At the r2SCAN+rVV10 level, C4H18N2O9P2Zn (space group P-1) shows a distance to the convex hull of 63 meV per atom, a cohesive energy of the solid of 4.21 eV/atom and a crystallographic density Dx of 1.98 g/cm^3.

At the DFT (r2SCAN) level, Hf2TiPd3 (space group Cmmm) shows a Hf 5d PDOS at EF (states/eV/Hf atom) of 0.77, a Ti 3d PDOS at EF (states/eV/Ti atom) of 1.13 and a Pd 4d PDOS at EF (states/eV/Pd atom) of 0.25.

At the r2SCAN+rVV10 level, Y4SnBiN (space group Cmcm) shows a mean Y Bader volume of 17.3 Å³, a mean Sn Bader volume of 45.5 Å³, a mean Bi Bader volume of 45.0 Å³ and a mean N Bader volume of 15.5 Å³.

At the DFT (r2SCAN) level, the Co 2p core level of ThCr2Si2-type BaCo2As2 (space group I4/mmm) (reference: CoTe2, in space group 164) shows a core-electron binding energy (CEBE) measured from the Fermi level of 778.06 eV, a core-level binding energy shift of 0.00 eV, an initial-state contribution to the core-level shift of 0.45 eV and a screening contribution to ΔEB of -0.45 eV.

According to DFT (r2SCAN), enargite (Cu3AsS4) has a phonon free energy Fph(50 K) of 37 meV per atom, a phonon free energy Fph(100 K) of 33 meV per atom, a phonon free energy Fph(200 K) of 16 meV per atom, a phonon free energy Fph(298 K) of -11 meV per atom, a phonon free energy Fph(600 K) of -137 meV per atom and a phonon free energy Fph(1000 K) of -362 meV per atom.

According to DFT (r2SCAN), VB3 (space group Amm2) has a volume of 7 A^3/atom.

According to MS2, ordered Sn0.125Si0.875 (space group R3) (+3% biaxial strain in the (0001) plane) has a ΔE vs. the undeformed cell of 17.89 meV per atom and a mean biaxial stress (tension positive) of 4.720 GPa.

According to r2SCAN+rVV10 with HSE06 band edges, Ge-site Sb in CuInGeSe4 (space group I-4) has an emission bandwidth at room temperature for hole capture by a center of charge -1 of 0.29 eV.

At the hybrid DFT (HSE06) level, the RaAg2SnSe4(010) surface (space group I222) (11.3 Å film) shows an E_vac − E_CBM of 3.9 eV.

At the DFT (r2SCAN) level, the (10-1) surface of Ir2Ge5 (space group C2/c) shows a WF of 4.6 eV.

According to DFT (r2SCAN), Y2Ga2Te (space group R-3m) has a Drude plasma frequency of 2.4 eV, a root-mean-square Fermi velocity of 0.59 ×10⁶ m/s, a sum of the spin-up and spin-down DOS at the Fermi energy of 0.15 per eV per atom, a total e–ph coupling constant of 0.12, a transport electron-phonon coupling constant of 0.14 and a phonon energy ħω where cumulative λtr(ω) reaches λtr/2 of 19 meV.

According to r2SCAN+rVV10, C6H6N4O (space group P21/c) has a CB effective mass me* at 25° from the a* direction of 3.5 m₀, a me*[010] of 14 m₀ and an electron mass 3° off the [10−1] direction of 18 m₀.

At the DFT (r2SCAN) level, Ni4Hg3Ge (space group Fmmm) shows a density of states N(E) averaged over approximately EF ± 0.4 eV of 0.591 states/eV per atom.

At the r2SCAN+rVV10 level, CsTbSiS4 (space group P212121) (at 600 K) shows a median heat-carrier speed in the most thermally conductive direction of 1.3 km/s and a median relaxation time of heat-carrying phonons along the highest-κ direction of 3.7 ps.

According to r2SCAN+rVV10, TlCeAgS3 (space group Cmcm) has a closest Ag–S contact distance of 2.47 Å, a closest Ce–S contact distance of 2.74 Å and a closest Tl–S contact distance of 3.12 Å.

At the DFT (r2SCAN) level, Hf4AuZn (space group P4/mmm) shows an optical absorption per unit volume of a small spherical particle in water between 400 and 700 nm of 12 μm²/μm³ and an optical absorption per unit volume of a small spherical particle in water between 700 and 1350 nm of 5.2 μm²/μm³.